Formula & Symmetry & System & Functional & Result & experimental value \\
\hline
monoclinic NH₄NaMnP₂O₇·3H₂O & No. 9 & - & r2SCAN+U & energy above the convex hull 0.0 meV/atom; density ρ 2.43 g/cm^3 & - \\
MgHgS2 & Pmn21 & - & r²SCAN & lowest optical phonon frequency at Γ (imaginary shown as negative) 26.44 1/cm & - \\
hexagonal V₄ZnGeC₂ & No. 187 & - & LDA & ΔHf -0.49 eV/atom & - \\
NaYCl4 & P2/c & - & r2SCAN+rVV10 shifted to the HSE06 gap & static refractive index n(0) 1.70; high-frequency relative permittivity 2.89; index of refraction at 589 nm 1.72; birefringence in the long-wavelength limit 0.029; birefringence (λ = 589 nm) 0.032; V-number 41 & - \\
tetragonal Cs₃Rb₂Cl₃F₂ & No. 139 & - & r2SCAN+rVV10 & average net Bader charge per Cs atom 0.86 e; average net Bader charge per Rb atom 0.88 e; average net Bader charge per Cl atom -0.86 e; average net Bader charge per F atom -0.88 e & - \\
tetragonal LaFeBC & No. 129 & - & r2SCAN with spin–orbit coupling & La orbital moment for magnetization along the c axis -0.001 Bohr magnetons; Fe orbital moment for magnetization along the a axis 0.055 Bohr magnetons & - \\
tetragonal Zr₄VFe₅ & No. 123 & - & r²SCAN & V atomic magnetic moment μ(V) -1.85 Bohr magnetons & - \\
β-K2SO4-type cesium selenate & - & - & r²SCAN & energy above the convex hull 0.0 meV/atom; crystal binding energy relative to isolated atoms 3.74 eV/atom; density ρ 4.44 g/cm^3 & density 4.45 g/cm³ \\
tetragonal Cu₂BeSiSe₄ & No. 121 & copper vacancy defect (VCu), in the growth limit that most favours this defect & r2SCAN with HSE06 band edges & defect formation energy at the valence band maximum (q = 0) 0.59 eV; defect formation energy at the valence band maximum (q = -1) 0.67 eV & - \\
triclinic V₇SiO₂₀ & No. 2 & - & r2SCAN+U & density ρ 3.03 g/cm^3; formation energy ΔEcp relative to the most competing phases 76 meV/atom & - \\
tetragonal La₆YAl & No. 123 & - & r²SCAN & bare conduction-electron plasma energy Ep 3.30 eV; lowest-energy plasmon 9.84 eV; localised surface plasmon Q factor (−ε1/ε2) for 633 nm light 0.65; solar absorptance at zero transmittance 29 %; daylight transmittance of a 10 nm film 21 %; bandwidth of hyperbolic dispersion 0.00 eV & - \\
tetragonal MgBeO₂ & No. 122 & temperature: 300 & Boltzmann equation in r2SCAN & average lattice thermal conductivity at room temperature from the Boltzmann transport equation with r2SCAN 33.05 W/(m K); smallest principal value of the lattice thermal conductivity tensor at room temperature from the Boltzmann transport equation with r²SCAN 30.05 W/(m K); lattice thermal conductivity anisotropy ratio κ_max/κ_min at room temperature (BTE, r2SCAN) 1.15; mean relative phonon linewidth at room temperature (BTE, r2SCAN) 0.60 %; fractional contribution of intermode tunnelling to κph at room temperature from the phonon Boltzmann equation in r2SCAN 1.00 % & - \\